Formula & Space group & System & Method & Remark & Result & observed \\
\hline
CuIr$_{2}$Ni & No. 119 & - & r2SCAN & - & DOS near E$_{F}$ (about ±0.2 eV) 0.889 states/eV per atom; average electron speed at the Fermi level 3.240 10⁵ m/s & - \\
Cl$_{2}$Li$_{5}$N & No. 166 & at 300 kelvin & r2SCAN & - & lattice thermal conductivity (k$_{L}$) 2.4 W/m·K; isotopically pure lattice thermal conductivity 2.4 W/m·K; κ$_{lat}$ (grain size 100 nm) 2.1 W/m·K; phonon thermal diffusivity 0.96 mm²/s; isochoric heat capacity per unit volume 2.50 MJ/(m³ K); specific-heat-weighted anharmonic phonon linewidth in percent of frequency 7.7 & - \\
NbNiSn & No. 194 & neutral Sn monovacancy, 36-site supercell, all Δμ = 0 relative to the elemental phases & LDA & doubtful: it includes the strain energy of another functional's geometry & E$_{form}$ 3.19 eV & - \\
IrNbSi & No. 62 & - & MACE-MPA-0 (machine-learned potential) & - & enthalpy of formation -0.87 eV atom⁻¹ & - \\
S$_{2}$Ti & No. 87 & - & HSE06 & - & calculated band-gap energy 1.01 eV & S2Ti (P-3m1): band gap 0.2 eV (approximate, degenerate semiconductor) \\
VHf2SeS5 & Cm & at 3 GPa & LDA & - & calculated band-gap energy 0.00 eV & - \\
AcLaSe$_{4}$Y$_{2}$ & No. 10 & - & r²SCAN+rVV10 & - & plasma frequency ω$_{p}$ 5.04 eV; root-mean-square Fermi velocity 7.48 ×10⁵ m/s; ρλ 15.2 ×10⁻¹⁶ Ω m²; minimum plasma frequency 4.95 eV; largest principal value of ω$_{p}$ 5.19 eV; ρλ product along the best axis 14.3 ×10⁻¹⁶ Ω m² & - \\
Ba2RhO4 & I41/acd & - & r2SCAN & - & Ba RMS displacement per axis at 298 K 0.080 angstrom; Rh RMS displacement per axis at 298 K 0.060 angstrom; O RMS displacement per axis at 298 K 0.102 angstrom & - \\
Hf$_{4}$InN & No. 10 & - & r2SCAN & - & stiffness matrix element C$_{46}$ 13.2 GPa & - \\
MgPt$_{2}$Sc$_{3}$ & No. 123 & - & SevenNet-0 (machine-learned potential) & doubtful: it relaxed to a cell whose proportions differ from the given one's by over 8% & elastic constant C$_{44}$ 24.01 GPa; polycrystalline Poisson's ratio ν (Hill average) 0.394; longitudinal wave velocity of the polycrystalline aggregate 3.542 km s⁻¹; v$_{t}$ (polycrystal) 1.483 km s⁻¹; θ$_{D}$ from elastic constants 183.9 K & - \\
Au$_{6}$Si$_{3}$Y$_{2}$ & No. 189 & - & r2SCAN & - & unscreened Drude ħω_p 3.87 eV; minimum principal-axis bare plasma energy ħω_p,min 2.81 eV; position of the lowest plasmon resonance 12.38 eV; −ε$_{1}$/ε$_{2}$ at 633 nm 0.54; solar energy absorption of an opaque layer 39 %; visible transmittance T$_{vis}$ at a film thickness of 10 nm 38 % & - \\
Cd$_{3}$S$_{4}$Zn & No. 115 & - & BLYP & - & enthalpy of formation -0.76 eV atom⁻¹ & - \\
Au$_{6}$Pd$_{5}$Zn & No. 65 & - & r2SCAN & - & plasma frequency ω$_{p}$ 5.71 eV; root-mean-square Fermi velocity 7.02 ×10⁵ m/s; ρλ 11.8 ×10⁻¹⁶ Ω m²; minimum plasma frequency 4.97 eV; largest principal value of ω$_{p}$ 6.10 eV; ρλ product along the best axis 10.6 ×10⁻¹⁶ Ω m² & - \\
Ti2AlSi2 & Immm & - & MACE-MPA-0 (machine-learned potential) & - & Voigt–Reuss–Hill shear modulus 82.70 GPa; isotropic Young's modulus in the Voigt–Reuss–Hill (VRH) scheme 211.5 GPa; polycrystalline Poisson's ratio ν (Hill average) 0.279; longitudinal wave velocity of the polycrystalline aggregate 8.197 km s⁻¹; v$_{t}$ (polycrystal) 4.539 km s⁻¹; θ$_{D}$ from elastic constants 613.2 K & - \\
K5NpO6 & C2/m & - & r2SCAN & - & electron DOS effective mass 41 m_e; effective density of states in the conduction band at 300 K 6.5e+21 per cm³; gap to the next-higher conduction band 0.90 eV; m$_{h}$ 9.6 m_e; density of states effective mass of holes 12 m_e; N$_{V}$ (300 K) 1.1e+21 per cm³ & - \\
Mg2SnGeP4 & I-4 & V on Sn's site & r²SCAN with HSE06 band edges & - & number of unpaired electrons per defect of charge +1 0.00; number of unpaired electrons per defect of charge 0 1; number of unpaired electrons per defect of charge -1 2 & - \\
La$_{2}$MnO$_{12}$Ra$_{2}$W$_{2}$ & No. 166 & - & r²SCAN+U & - & convex hull distance ΔE$_{hull}$ 35 meV atom⁻¹; crystal density 8.35 g/cm3 & - \\
Cl$_{6}$MnPa & No. 162 & - & r²SCAN+U+rVV10 shifted to the HSE06 gap & - & refractive index in the long-wavelength limit 1.78; high-frequency dielectric constant 3.17; n(589 nm) 1.83; static electronic birefringence 0.142; double refraction for 589 nm light 0.201; lowest photon energy with direct absorption coefficient α$_{dir}$ ≥ 1 μm⁻¹ 2.68 eV & - \\
RbAg3HfSe4 & P-43m & - & r²SCAN+rVV10 shifted to the HSE06 gap & - & direct optical absorption coefficient α at λ = 589 nm 0.00 per μm; ideal PCE at 0.5 μm absorber thickness (direct transitions only) 4.0 % & - \\
bixbyite In2O3 & Ia-3 & Mg on In's site next to a vacancy of In & r2SCAN & - & acceptor level (0/−1) above E$_{v}$ 0.85 eV; transition level (−1/−3) above E$_{v}$ 1.72 eV & - \\
GaSe$_{3}$Th$_{4}$ & No. 221 & - & r²SCAN+rVV10 & - & CIELAB lightness 73; CIELAB a* 1; CIE b* 6; C* value in CIELAB color space 6 & - \\
AgNiY & No. 74 & - & MACE-MPA-0 (machine-learned potential) & - & minimum optical phonon frequency ω$_{min}$ at the Γ point (imaginary modes negative) 32.52 cm^-1 & - \\
CGa$_{2}$V$_{4}$ & No. 227 & - & r2SCAN & - & electric field gradient V$_{zz}$ at Ga 5.34 ×10²¹ V/m²; η$_{Q}$(Ga) 0.05; Ga NQCC (absolute value) 22.1 MHz; highest Ga NQR frequency 11.0 MHz; electric field gradient V$_{zz}$ at C -0.32 ×10²¹ V/m²; η$_{Q}$(C) 0.06 & - \\
Al$_{2}$CuMnPt$_{2}$Ti$_{2}$ & No. 115 & Ge dopant on an Al site, 1 in every 8 substituted & PBEsol & - & substitutional energy 1.15 eV & - \\